First-principles data

1. MgSiAsP (Cc, no. 9): r2SCAN + SOC 900 K thermoelectric power (TEP) without doping -386 μV/K
2. RuBa<sub>2</sub>H<sub>6</sub> (Fm-3m, no. 225): r2SCAN+rVV10 atomic volume 14 Å³ per atom
3. B20 CoSi: r2SCAN, with independent particles 248 nm k value of the film 1.83, film n at 248 nm 3.31
4. NaBiPo₂ (R3̄m): r2SCAN+rVV10 electric field gradient V<sub>zz</sub> at Na -0.087 ×10²¹ V/m², EFG asymmetry (Na) 0.00, absolute value of the nuclear quadrupole coupling constant of sodium 0.220 MHz, highest Na NQR frequency 0.110 MHz, electric field gradient V<sub>zz</sub> at Bi 1.80 ×10²¹ V/m², EFG asymmetry (Bi) 0.00
5. Cs2ZrAs2 (Ibam): HSE06 theoretical smallest direct band-gap energy E<sub>g</sub>,dir 1.16 eV, theoretical SOC-corrected band gap 1.16 eV
6. O3-CrNaO<sub>2</sub> (R-3m, no. 166): r2SCAN+U valence-band hole effective mass within the ab plane 3.5 m_0, m*<sub>h</sub>,∥c 4.5 m_0
7. GaCuRbF<sub>6</sub> (C2, no. 5), temp. 300 K: r²SCAN median phonon MFP for thermal transport 7.8 nm, κ-weighted median phonon speed 1.9 km/s, median lifetime of the phonons responsible for heat conduction 3.9 ps
8. Sn<sub>4</sub>CuIr<sub>2</sub> (R-3m, no. 166): r²SCAN interband contribution to ε<sub>2</sub> at 0.5 eV 54, interband contribution to ε<sub>2</sub> at 0.75 eV 38, interband contribution to ε<sub>2</sub> at 1 eV 27, interband contribution to ε<sub>2</sub> at 1.25 eV 22, interband contribution to ε<sub>2</sub> at 1.5 eV 19, interband contribution to ε<sub>2</sub> at 2 eV 17
9. ilmenite NbLiO<sub>3</sub>: PBEsol wavenumber of the lowest-lying optical phonon at the Brillouin zone centre (negative if imaginary) 169.0 cm^-1
10. SnY<sub>2</sub>Te<sub>4</sub> (Cm, no. 8): HSE06 E<sub>form</sub> -1.2 eV/atom
11. Cd2AsI (I-42d): LDA theoretical band gap E<sub>g</sub> 0.5 eV
12. In<sub>3</sub>Fe (P4<sub>2</sub>/mnm, no. 136): r²SCAN shortest Fe–Fe bond length 2.48 Å, nearest-neighbour bond length d(Fe–In) 2.65 Å
13. C<sub>8</sub>H<sub>8</sub>N<sub>4</sub>O<sub>2</sub>S (Cc, no. 9): r2SCAN+rVV10 valence-band separation E<sub>v1</sub> − E<sub>v2</sub> 0.00 eV
14. Sn<sub>7</sub>Pd<sub>2</sub>Ba<sub>3</sub> (Cmmm, no. 65): r²SCAN real part of the relative permittivity at 633 nm -4.6, optical dielectric constant (imaginary part, 633 nm) 15
15. Zn<sub>9</sub>Cu<sub>2</sub>Sc (I4<sub>1</sub>/amd, no. 141): r²SCAN Sc 3d contribution to N(E<sub>F</sub>) in states per eV per Sc atom 0.95, Cu 3d contribution to N(E<sub>F</sub>) in states per eV per Cu atom 0.057, Zn 3d contribution to N(E<sub>F</sub>) in states per eV per Zn atom 0.005
16. tetragonal TmAgTe₂: r2SCAN+rVV10 and r2SCAN main Raman peak position 130 cm^-1, percentage share of the strongest Raman line in the spectrum's area 36, Raman efficiency of the strongest peak 1600 ×10⁻⁹ per cm per sr, combined scattering efficiency of all Raman-active modes 4600 ×10⁻⁹ per cm per sr, average electronic contribution to the dielectric constant 9.86
17. La2MoO6 (I-42m): r²SCAN (remark: elastically unstable) theoretical density 5.23 g/cc
18. barylite-1O (Be<sub>2</sub>BaSi<sub>2</sub>O<sub>7</sub>), O monovacancy, 4b position, fractional coordinates 0.13, 0.73, 0.86, optimal growth conditions for forming the defect: r2SCAN with HSE06 band edges (remark: further charges may be stable) energy of formation for net charge +2 with the electron chemical potential at the VBM -5.86 eV, energy of formation for net charge +1 with the electron chemical potential at the VBM -1.90 eV, energy of formation for net charge 0 with the electron chemical potential at the VBM 1.40 eV
19. ThCuNaS<sub>3</sub> (Cmcm, no. 63): r²SCAN C11 113 GPa, C12 17.9 GPa, C13 17.8 GPa, C22 39.9 GPa, C23 21.9 GPa, C33 127 GPa
20. HgBaKAs (F-43m, no. 216): r2SCAN+rVV10 valence-band separation E<sub>v1</sub> − E<sub>v2</sub> 0.56 eV
21. SnRbCs<sub>2</sub>F<sub>6</sub> (R-3m, no. 166): r²SCAN avg. Bader vol. (Cs) 39.1 Å³, avg. Bader vol. (Rb) 24.9 Å³, avg. Bader vol. (Sn) 13.9 Å³, avg. Bader vol. (F) 18.4 Å³
22. amorphous In76Ga12Sn12 oxide: r2SCAN+rVV10 (remark: a learned potential made the glass) density (d) 6.726 g/cc, Young modulus 109.773 GPa, avg. CN of cations 5.582, average bond length 2.124 Å, formation energy -1.809 eV/atom
23. SrGeVO<sub>5</sub> (C2/c, no. 15): r2SCAN+U B/G 3.24, speed of longitudinal sound waves 6.16 km/s, shear-wave speed c<sub>s</sub> 2.88 km/s, average elastic wave velocity v<sub>m</sub> 3.24 km/s, characteristic Debye temperature Θ 416 K, lower limit of lattice thermal conductivity 1.2 W/(m K)
24. OsRb<sub>2</sub>OCl<sub>5</sub> (I4mm, no. 107): r2SCAN+rVV10 CBM effective mass 3.60 m_0
25. YScPt (P4/nmm): AM05 E<sub>form</sub> -0.8 eV/atom
26. Pd13In5 (C2/m): r²SCAN bulk resistivity times mean free path along the axis where the product is largest 27.3 ×10⁻¹⁶ Ω m²
27. YSc2SnN (P4/mmm): r²SCAN R at λ = 450 nm 39 %, R at λ = 550 nm 32 %, R at λ = 633 nm 38 %, R at λ = 650 nm 42 %
28. Ca3Rh2Sb3 (Cmcm): r²SCAN interband contribution to ε<sub>2</sub> at 0.5 eV 31, interband contribution to ε<sub>2</sub> at 0.75 eV 21, interband contribution to ε<sub>2</sub> at 1 eV 16, interband contribution to ε<sub>2</sub> at 1.25 eV 12, interband contribution to ε<sub>2</sub> at 1.5 eV 12, interband contribution to ε<sub>2</sub> at 2 eV 14
29. ScPt3 on AlN(0001): r²SCAN interface energy 1.97 J/m²
30. Bi<sub>3</sub>Pt<sub>2</sub>Ca<sub>2</sub> (C2/m, no. 12): r2SCAN+rVV10 C11 91.9 GPa, C12 60.3 GPa, C13 65.7 GPa, C22 96.4 GPa, C23 55.3 GPa, C33 91.0 GPa
31. C<sub>13</sub>H<sub>14</sub>N<sub>3</sub>O<sub>4</sub>P (C2, no. 5): r2SCAN+rVV10 CBM effective mass 11.00 m_0
32. SnHfTl<sub>2</sub>Te<sub>4</sub> (P2/m, no. 10): HSE06 theoretical band gap E<sub>g</sub> 0.3 eV